DFT results

Within PBEsol, ScNaAs$_{2}$O$_{7}$ [C2, #5] is found to have a unit-cell volume of 290.4 Å³ and a number of formula units Z of 2. Within optB86b-vdW, WSiC$_{2}$ [P3m1, #156] is found to have a unit cell volume (12 atoms) of 139.1 Å³. B1 YS was studied in PBE, where its conventional cell volume (Z = 4) equals 168.9 Å³ and its volume per atom equals 21.12 Å³. KHSeO$_{3}$ [P$\bar{1}$, #2] was studied in r²SCAN+D4, where its unit cell volume equals 166.9 Å³ and its number of atoms in the cell equals 12. Within r2SCAN, Ni$_{3}$Ge [P6$_{3}$/mmc, #194] is found to have a volume of the unit cell of 88.24 Å³ and a number of formula units Z of 2. ZnSb [R$\bar{3}$m, #166] was studied in r²SCAN+D4, where its unit cell volume (hexagonal axes) equals 331.0 Å³ and its number of atoms in the cell equals 12. HfTaN2 [P63/mmc] was studied in optPBE-vdW, where its unit cell volume equals 90.23 Å³ and its number of formula units Z equals 2. Within r2SCAN, bcc Hf is found to have a unit-cell volume of 44.15 Å³ and a number of atoms in the cell of 2. Tl2TeO6 [P321] was studied in r²SCAN+rVV10, where its unit cell volume equals 358.8 Å³ and its number of atoms in the cell equals 27. NbWSe4 [Pmma] was studied in BEEF-vdW, where its cell volume equals 273.3 Å³, its number of atoms in the cell equals 12 and its volume per atom equals 22.78 Å³. Within LDA, hexagonal GaInO$_{3}$ [P6$_{3}$/mmc, #194] is found to have a unit-cell volume of 111.9 Å³ and a number of atoms in the cell of 10. SnCoMn$_{2}$ [F$\bar{4}$3m, #216] was studied in OFR2, where its conventional cell volume (16 atoms) equals 222.1 Å³. SiSb3 [R-3m] was studied in PBEsol, where its volume of the conventional unit cell (hexagonal axes) equals 640.8 Å³ and its number of formula units Z equals 6. CuLi [R$\bar{3}$m, #166] was studied in PET-MAD-S 1.6 (machine-learned potential), where its unit-cell volume (hexagonal axes, 6 atoms) equals 72.78 Å³. stannite CdCu$_{2}$GeSe$_{4}$ [I$\bar{4}$2m, #121] was studied in PET-OMAD-S (machine-learned potential), where its unit cell volume equals 361.6 Å³ and its number of atoms in the cell equals 16. RaAlBO$_{3}$F$_{2}$ [P6$_{3}$/m, #176] was studied in r2SCAN, where its unit cell volume equals 204.6 Å³ and its number of atoms in the cell equals 16. RbCsO [Pnma, #62] was studied in r2SCAN, where its conventional cell volume (Z = 4) equals 313.8 Å³. Al$_{4}$CuCo$_{3}$ [P4/mmm, #123] was studied in r2SCAN, where its cell volume (Z = 1) equals 93.67 Å³. Sc$_{3}$CF$_{3}$ [R$\bar{3}$, #148] was studied in rVV10, where its unit cell volume (hexagonal axes, 42 atoms) equals 570.6 Å³. Al$_{3}$Co$_{2}$Rh [P$\bar{3}$m1, #164] was studied in SevenNet-l3i5 (machine-learned potential), where its unit cell volume equals 73.97 Å³, its number of formula units Z equals 1 and its volume per atom equals 12.33 Å³. W3Ge2Si4 [C222] was studied in HSE06, where its unit cell volume (18 atoms) equals 249.0 Å³ and its volume per atom equals 13.83 Å³. Within PET-OMAD-S (machine-learned potential), CaMgBiH [P4/nmm] is found to have a cell volume V (Z = 2) of 170.1 Å³. Within LDA, GeSb$_{2}$S$_{2}$Te$_{2}$ [R3m, #160] is found to have a unit cell volume (hexagonal axes, 21 atoms) of 541.9 Å³. Within r²SCAN+D3, Ti2CS [P63/mmc] is found to have a volume of the unit cell (Z = 2) of 98.08 Å³ and a volume per atom of 12.26 Å³. Lu$_{7}$CsS$_{11}$ [Cmce, #64] was studied in AM05, where its cell volume equals 3767 Å³, its number of atoms in the cell equals 152 and its volume per atom equals 24.78 Å³. InLu$_{3}$O$_{6}$ [Ia$\bar{3}$, #206] was studied in r2SCAN, where its cell volume equals 1098 Å³ and its number of atoms in the cell equals 80. Within PET-MAD-S 1.6 (machine-learned potential), TiRb$_{2}$F$_{6}$ [Fm$\bar{3}$m, #225] is found to have a volume of the unit cell of 625.8 Å³ and a number of atoms in the cell of 36. Within PBEsol, AgNaSe [P6$_{3}$/mmc, #194] is found to have a unit-cell volume of 131.7 Å³ and a number of atoms in the cell of 6. Pd3AgZn12 [P4/mmm] was studied in r2SCAN, where its unit cell volume equals 225.4 Å³, its number of formula units Z equals 1 and its volume per atom equals 14.09 Å³. Nb3Al [P4/mmm] was studied in r2SCAN, where its volume of the conventional unit cell equals 69.84 Å³ and its number of atoms in the cell equals 4. HfSi$_{3}$C$_{4}$ [P3m1, #156] was studied in PBE, where its unit cell volume (8 atoms) equals 94.54 Å³. Ge2STe [R-3m] was studied in PET-OMAD-S (machine-learned potential), where its unit cell volume (hexagonal axes, 12 atoms) equals 267.6 Å³.